Computed values

3R-molybdenum ditelluride in R3m, No. 160, electron transport / r2SCAN with spin–orbit coupling (remark: The undoped crystal's own electrons and holes change the coefficient by 10 μV/K or more up to 10¹⁹ per cm³ at 900 K, and the second set's often at heavier doping and lower temperature too. Those values hang on the gap, and on giving electrons and holes the same relaxation time. r2SCAN usually makes a gap too narrow. HSE06 gives these bands a gap of 1.18 eV) / peak τ-scaled power factor σS²/τ at 300 K: 30 ×10¹⁰ W/(m K² s) / peak τ-scaled power factor σS²/τ at 600 K: 64 ×10¹⁰ W/(m K² s) / peak τ-scaled power factor σS²/τ at 900 K: 85 ×10¹⁰ W/(m K² s)
CaV2O6 in C2/m, holes / HSE06 with spin–orbit coupling / peak τ-scaled power factor σS²/τ at 300 K: 27 ×10¹⁰ W/(m K² s) / peak τ-scaled power factor σS²/τ at 600 K: 36 ×10¹⁰ W/(m K² s) / peak τ-scaled power factor σS²/τ at 900 K: 40 ×10¹⁰ W/(m K² s)
Zr<sub>4</sub>CaO<sub>9</sub> in C2/m, No. 12, holes / HSE06 with spin–orbit coupling / peak τ-scaled power factor σS²/τ at 300 K: 2.1 ×10¹⁰ W/(m K² s) / peak τ-scaled power factor σS²/τ at 600 K: 6.6 ×10¹⁰ W/(m K² s) / peak τ-scaled power factor σS²/τ at 900 K: 9.8 ×10¹⁰ W/(m K² s)
pyrite-type PtP2 in Pa-3, holes / r2SCAN with spin–orbit coupling / peak τ-scaled power factor σS²/τ at 300 K: 28 ×10¹⁰ W/(m K² s) / peak τ-scaled power factor σS²/τ at 600 K: 72 ×10¹⁰ W/(m K² s) / peak τ-scaled power factor σS²/τ at 900 K: 110 ×10¹⁰ W/(m K² s)
Pd<sub>3</sub>Ca<sub>2</sub>O<sub>8</sub> in R-3m, No. 166, holes / r2SCAN with spin–orbit coupling (remark: The undoped crystal's own electrons and holes change the coefficient by 10 μV/K or more up to 10¹⁹ per cm³ at 900 K, and the second set's often at heavier doping and lower temperature too. Those values, of which some even have their sign reversed, hang on the gap, and on giving electrons and holes the same relaxation time. r2SCAN usually makes a gap too narrow. HSE06 gives these bands a gap of 2.78 eV; The holes are so heavy that they may hop rather than move in bands, which the calculation assumes) / peak τ-scaled power factor σS²/τ at 300 K: 9.0 ×10¹⁰ W/(m K² s) / peak τ-scaled power factor σS²/τ at 600 K: 12 ×10¹⁰ W/(m K² s) / peak τ-scaled power factor σS²/τ at 900 K: 15 ×10¹⁰ W/(m K² s)
MgCa<sub>2</sub>SbN in P4/mmm, No. 123, holes / r2SCAN with spin–orbit coupling (remark: The undoped crystal's own electrons and holes change the coefficient by 10 μV/K or more up to 10¹⁹ per cm³ at 300 K, up to 10¹⁹ at 600 K and up to 10²⁰ at 900 K, and the second set's often at heavier doping and lower temperature too. Those values hang on the gap, and on giving electrons and holes the same relaxation time. r2SCAN usually makes a gap too narrow. HSE06 gives these bands a gap of 0.05 eV) / peak τ-scaled power factor σS²/τ at 600 K under the constraint abs(S) ≥ 100 μV K⁻¹: 8.6 ×10¹⁰ W/(m K² s) / peak τ-scaled power factor σS²/τ at 900 K under the constraint abs(S) ≥ 100 μV K⁻¹: 15 ×10¹⁰ W/(m K² s)
Ba<sub>2</sub>SiSe<sub>4</sub> in P2<sub>1</sub>/m, No. 11, holes / r2SCAN with spin–orbit coupling / peak τ-scaled power factor σS²/τ at 300 K: 12 ×10¹⁰ W/(m K² s) / peak τ-scaled power factor σS²/τ at 600 K: 23 ×10¹⁰ W/(m K² s) / peak τ-scaled power factor σS²/τ at 900 K: 32 ×10¹⁰ W/(m K² s)
cadmium thiogallate (CdGa<sub>2</sub>S<sub>4</sub>), electron transport / HSE06 with spin–orbit coupling / peak τ-scaled power factor σS²/τ at 300 K: 2.0 ×10¹⁰ W/(m K² s) / peak τ-scaled power factor σS²/τ at 600 K: 5.4 ×10¹⁰ W/(m K² s) / peak τ-scaled power factor σS²/τ at 900 K: 9.7 ×10¹⁰ W/(m K² s)
LiMg2RuH7 in P63/mmc, electrons / HSE06 with spin–orbit coupling / peak τ-scaled power factor σS²/τ at 300 K: 13 ×10¹⁰ W/(m K² s) / peak τ-scaled power factor σS²/τ at 600 K: 39 ×10¹⁰ W/(m K² s) / peak τ-scaled power factor σS²/τ at 900 K: 65 ×10¹⁰ W/(m K² s)
CaIrO3-type sodium magnesium fluoride, holes / HSE06 with spin–orbit coupling / peak τ-scaled power factor σS²/τ at 300 K: 23 ×10¹⁰ W/(m K² s) / peak τ-scaled power factor σS²/τ at 600 K: 33 ×10¹⁰ W/(m K² s) / peak τ-scaled power factor σS²/τ at 900 K: 33 ×10¹⁰ W/(m K² s)
MgCaP<sub>2</sub>Se<sub>6</sub> in R3, No. 146, electron transport / r2SCAN with spin–orbit coupling / peak τ-scaled power factor σS²/τ at 300 K: 17 ×10¹⁰ W/(m K² s) / peak τ-scaled power factor σS²/τ at 600 K: 31 ×10¹⁰ W/(m K² s) / peak τ-scaled power factor σS²/τ at 900 K: 42 ×10¹⁰ W/(m K² s)
Ni<sub>4</sub>Hf<sub>3</sub>Sb<sub>4</sub> in I-42m, No. 121, electron transport / HSE06 with spin–orbit coupling / peak τ-scaled power factor σS²/τ at 300 K: 12 ×10¹⁰ W/(m K² s) / peak τ-scaled power factor σS²/τ at 600 K: 35 ×10¹⁰ W/(m K² s) / peak τ-scaled power factor σS²/τ at 900 K: 66 ×10¹⁰ W/(m K² s)